Within r2SCAN with HSE06 band edges, a Mg atom occupying an Y lattice site in yttrium scandate (Pnma, No. 62) is found to have an ε(1-/0) − E$_v$ of 0.88 eV and an E$_c$ − ε(1-/0) of 5.45 eV.
C16H8F6O6S2 (P-1) (at 1 GPa) was studied in LDA, where its theoretical direct band gap equals 1.857 eV.
Within r2SCAN+rVV10, GeAs$_4$Te$_7$ (P$\bar{3}$m1, No. 164) is found to have a Bader volume averaged over Ge sites of 19.3 Å3, a Bader volume averaged over As sites of 20.7 Å3 and a Bader volume averaged over Te sites of 33.1 Å3.
Sn$_2$Zn$_2$AsP$_3$ (C2, No. 5) was studied in r²SCAN, where its elastic constant C$_{44}$ equals 54.1 GPa, its elastic constant C$_{55}$ equals 37.7 GPa, its elastic constant C$_{66}$ equals 54.2 GPa, its elastic constant C$_{15}$ equals -12.1 GPa, its elastic constant C$_{25}$ equals 0.0 GPa and its elastic constant C$_{35}$ equals 13.1 GPa.
BaCaH$_2$P$_2$O$_8$ (P2$_1$/c, No. 14) was studied in r²SCAN, where its electron effective mass in a direction tilted 8 degrees from the perpendicular to the ab plane equals 0.49 m0, its electron effective mass along the b axis equals 0.53 m0 and its m$_e$* at 8° from a equals 0.54 m0.
Within r2SCAN+rVV10, iodine pentachloride (Pm, No. 6) is found to have an ε$_2$^inter(0.5 eV) of 8.4, an ε$_2$^inter(0.75 eV) of 8.3, an ε$_2$^inter(1 eV) of 5.5, an ε$_2$^inter(1.25 eV) of 2.4, an ε$_2$^inter(1.5 eV) of 2.4 and an ε$_2$^inter(2 eV) of 1.9.
manganese ditelluride(110) surface (Pnnm, No. 58) (Te termination above Te and 2 Mn) was studied in r²SCAN, where its specific surface energy equals 0.46 J/m².
Within r2SCAN+rVV10, MgSnTe$_2$ (P3m1, No. 156) (remark: without LO-TO splitting) is found to have a highest phonon wavenumber at q = 0 (without LO–TO splitting) of 279 1/cm.
MgO (P63/mmc) was studied in r²SCAN, where its root-mean-square displacement of Mg along one axis at 298 K equals 0.064 Å and its root-mean-square displacement of O along one axis at 298 K equals 0.064 Å.
Mo$_5$P$_4$ (I4/m, No. 87) was studied in r²SCAN, where its ΔE$_f$ equals -0.57 eV per atom.
GaAs/Al0.6875Ga0.3125As0.75P0.25 on GaAs(001) was studied in HSE06 + SOC, where its conduction band offset E$_c$(Al$_{0.6875}$Ga$_{0.3125}$As$_{0.75}$P$_{0.25}$) − E$_c$(GaAs) equals 0.134 eV, its valence band offset E$_v$(GaAs) − E$_v$(Al$_{0.6875}$Ga$_{0.3125}$As$_{0.75}$P$_{0.25}$) equals 0.475 eV, its theoretical energy gap of GaAs equals 1.30 eV and its theoretical energy gap of Al$_{0.6875}$Ga$_{0.3125}$As$_{0.75}$P$_{0.25}$ equals 1.91 eV.
Within r²SCAN, Ti$_2$GdNaO$_6$ (Pmn2$_1$, No. 31) is found to have a shortest Ti–O bond length of 1.88 Å, a shortest Na–O bond length of 2.29 Å and a shortest Gd–O bond length of 2.32 Å.